DFT results

crystal; symmetry; method; formation energy of a 5 nm particle, from slabs that a learned potential relaxed and DFT didn't [eV per atom]
tantalum dioxyfluoride; P4/mmm; r2SCAN, with faces that a learned potential relaxed and DFT didn't; -3.155